We ran r2SCAN on YbMgGe (Pnma) and found that its modulus of the germanium nuclear quadrupole coupling e²Qq/h is 30.8 MHz and its frequency of the uppermost Ge NQR line is 5.13 MHz.